Simulation summary

compound	symmetry	system	theory	remark	result
orthorhombic disilicon dinitride oxide	-	interstitial Li (Liᵢ) diffusion, +1 charge state	DFT-HSE06	this method missed its lab check	barrier height for migration in the [0 0 1] direction 0.11 eV
β-trisilicon tetranitride	P6₃/m	diffusion of the O_N-V_N complex, +2 charge state	DFT-r2SCAN	At the highest saddle the closed shell isn't the lowest electronic state	ΔEm ([0 0 1] direction) 5.01 eV; maximum E_saddle among steps that move the dopant 4.56 eV; 3D migration energy Em (upper bound) 5.40 eV
In2Si2O7	C2/m	In migration by the vacancy mechanism, charge: 3, path: the easiest	r2SCAN on a learned potential's paths	-	migration barrier 2.03 eV
YOF	R-3m	Ti migration by the interstitial mechanism, rhombohedral, charge +2, unpaired electrons: 2	DFT-r2SCAN	1 of the search's elastic bands or relaxations gave no result, which could hide a lower path; r2SCAN's barrier changed by +0.44 eV from the smaller supercell to the larger, so it may not be converged in the cell's size; In r2SCAN the search met a form with two or more host atoms on other elements' sites, 3.8 eV under the path's top	barrier to migration along the (0 0 1) plane 4.56 eV; 3D migration energy Em (upper bound) 4.64 eV
zinc-blende indium monophosphide	-	interstitial Cl (Clᵢ) diffusion, -1 charge state	DFT-r2SCAN	not checked against measurements	activation energy for 3D migration 0.90 eV
garnet Y₃Al₅O₁₂	Ia3̄d	interstitial N (Nᵢ) diffusion, +3 charge state	DFT-HSE06	-	migration barrier for 3D diffusion 1.31 eV
Y2O3	-	As migration by the interstitial mechanism, bixbyite, charge -1	DFT-HSE06	this method missed its lab check	activation energy for 3D migration 1.21 eV
RbThSe₂F	P2₁/m	interstitial Rb (Rbᵢ) diffusion, ion charge: 1, path: the easiest	HSE06 on a learned potential's paths	-	migration barrier 0.18 eV
HfO2	Pca21	V migration by the interstitial mechanism, polar orthorhombic, charge +2, unpaired electrons: 3	DFT-HSE06	r2SCAN's barrier changed by +0.32 eV from the smaller supercell to the larger, so it may not be converged in the cell's size	ΔEm ([0 0 1] direction) 3.09 eV
BN	-	K migration by the interstitial mechanism, zinc-blende, charge +1	RPA+ on r2SCAN's orbitals	The program warned of close_contact; this method missed its lab check	activation energy for 3D migration 1.52 eV
ordered zinc-blende InGaAs₂	P4̄m2	interstitial Sb (Sbᵢ) diffusion, +1 charge state	DFT-HSE06	The search reached its limit of time before it had tried every likely hop, so a lower path is likelier than usual	ΔEm ([1 0 0] direction) 1.00 eV
ordered zinc-blende SiGe	-	interstitial Hf (Hfᵢ) diffusion, +1 charge state, unpaired electrons: 3	DFT-HSE06	If the spin changes on the way, to 1 unpaired electrons, the barrier in r2SCAN could be as low as 1.88 eV; If the spin changes on the way, to 1 unpaired electrons, the barrier in HSE06 could be as low as 1.95 eV	activation energy for 3D migration 2.26 eV
SiC	-	O migration by the interstitial mechanism, 3C, charge 0	CCSD(T) embedded in RPA+	r2SCAN's barrier changed by +0.33 eV from the smaller supercell to the larger, so it may not be converged in the cell's size; r2SCAN's value in the smaller cell, where this and the later corrections are taken, differs from the larger cell's by 0.26 eV; this method missed its lab check	activation energy for 3D migration 2.90 eV
θ-aluminium oxide	-	interstitial F (Fᵢ) diffusion, -1 charge state	CCSD(T) embedded in RPA+	this method missed its lab check	barrier height for migration in the [0 1 0] direction 0.71 eV
CdTe	F-43m	In migration by the vacancy mechanism, zinc-blende, on Cd's site, paired with a vacancy of Cd, charge -1	DFT-HSE06	-	migration barrier for 3D diffusion 1.39 eV; maximum E_saddle among steps that move the dopant 1.39 eV
SrTiO3	-	Ga migration by the interstitial mechanism, tetragonal, charge +3	DFT-HSE06	this method missed its lab check	activation energy for 3D migration 0.40 eV